When LaRuPbSi (space group P21/m) (uniaxial [010] strain of -1%) is calculated with PBEsol+DMFT, the Sommerfeld parameter γ is 4.216 mJ/(mol K²).